At the r2SCAN+U level, CuMn3Fe8O16 (space group R3m) shows a shortest Cu–O bond length of 1.98 Å, a shortest Mn–O bond length of 2.00 Å and a shortest Fe–O bond length of 2.03 Å.

According to r2SCAN+rVV10, K$_{3}$Ce$_{2}$ScS$_{6}$ (space group C2/m) has a shortest Sc–S bond length of 2.66 Å, a shortest Ce–S bond length of 2.85 Å and a shortest K–S bond length of 3.14 Å.

At the DFT-r2SCAN level, MgCd3O4 (space group P-43m) shows a shortest Mg–O bond length of 1.98 Å and a shortest Cd–O bond length of 2.20 Å.

At the DFT-r2SCAN level, BaLa2MgO5 (space group Immm) shows a shortest Mg–O bond length of 1.94 Å, a shortest La–O bond length of 2.41 Å and a shortest Ba–O bond length of 3.01 Å.

According to r2SCAN+U, Rb2KNp2O7 (space group P-1) has a shortest Np–O bond length of 1.92 Å, a shortest Rb–O bond length of 2.86 Å and a shortest K–O bond length of 2.99 Å.

At the DFT-r2SCAN level, Y$_{6}$BiSe$_{3}$S$_{2}$ (space group C2/m) shows a shortest Y–S bond length of 2.74 Å, a shortest Y–Se bond length of 2.81 Å and a shortest Y–Bi bond length of 3.00 Å.

According to r2SCAN+rVV10, AsTe (space group P$\bar{3}$m1) has a nearest-neighbour As–As distance of 2.62 Å and a shortest As–Te bond length of 2.82 Å.

According to DFT-r2SCAN, Na$_{3}$Ag$_{2}$SbO$_{6}$ (space group C2/m) has a shortest Sb–O bond length of 1.99 Å, a shortest Ag–O bond length of 2.20 Å and a shortest Na–O bond length of 2.31 Å.

According to DFT-r2SCAN, NbV$_{6}$Sn$_{6}$ (space group P6/mmm) has a nearest-neighbour V–V distance of 2.71 Å, a shortest V–Sn bond length of 2.76 Å and a shortest Nb–Sn bond length of 2.85 Å.

According to DFT-r2SCAN, YCoP (space group P6$_{3}$/mmc) has a shortest Co–P bond length of 2.19 Å and a shortest Y–Co bond length of 2.99 Å.

According to DFT-r2SCAN, CuAgGa (space group C2/m) has a shortest Cu–Ga bond length of 2.54 Å and a shortest Ag–Ga bond length of 2.69 Å.

According to r2SCAN+rVV10, Sr$_{5}$As$_{2}$OSe (space group Cmc2$_{1}$) has a shortest Sr–O bond length of 2.32 Å, a shortest Sr–Se bond length of 3.01 Å and a shortest Sr–As bond length of 3.17 Å.

At the r2SCAN+rVV10 level, HgCd2Se3 (space group Cc) shows a shortest Cd–Se bond length of 2.64 Å and a shortest Hg–Se bond length of 2.66 Å.

At the DFT-r2SCAN level, LaY$_{3}$Al$_{4}$ (space group P4/mmm) shows a shortest Y–Al bond length of 3.11 Å and a shortest La–Al bond length of 3.22 Å.

According to r2SCAN+rVV10, Ba$_{2}$TaAs$_{3}$ (space group Cmce) has a shortest Ta–As bond length of 2.41 Å and a shortest Ba–As bond length of 3.25 Å.

According to DFT-r2SCAN, La$_{2}$MnNiGe$_{4}$ (space group Amm2) has a shortest Ni–Ge bond length of 2.35 Å, a shortest Mn–Ge bond length of 2.46 Å and a shortest La–Ge bond length of 3.17 Å.